According to LAK, Zr2FeRh (P4/mmm) (remark: other calculations of this phase find no net moment) has a total magnetic moment per formula unit of 0.89 μB.

According to PBE+U, NaLiFe2O4 (Imma) has a total magnetic moment per formula unit of 0.00 μB.

According to optB88-vdW, Li14Pt5B10C10 (R-3m) has a total magnetic moment per formula unit of 0.00 μB.

According to DFT-r2SCAN, Nb4CrB6 (Cmmm) (remark: another spin order may be lower) has a total magnetic moment per formula unit of 2.12 μB.

At the revTPSS level, NaFeO2 (Pna2_1) (remark: in its own antiferromagnetic order) shows a total magnetic moment per formula unit of 0.00 μB.

At the r2SCAN+rVV10 level, RhTeCl (P-3m1) shows a total magnetic moment per formula unit of 0.00 μB.

At the HSE12 level, NiCl3 (R-3c) shows a total magnetic moment per formula unit of 1.0 μB.

According to DFT-r2SCAN, K2IrH6 (Fm-3m) (remark: the magnetic order is undecided) has a total magnetic moment per formula unit of 1.00 μB.

According to r2SCAN+rVV10, CsHg3Cl5 (I4mm) has a total magnetic moment per formula unit of 0.00 μB.

At the DFT-r2SCAN level, AgNi2VS4 (P-42m) (remark: other calculations of this phase find no net moment) shows a total magnetic moment per formula unit of 2.0 μB.

According to DFT-r2SCAN, B2 CuBe has a total magnetic moment per formula unit of 0.00 μB.

According to r2SCAN+rVV10, CsAgSiTe3 (Cmcm) has a total magnetic moment per formula unit of 0.00 μB.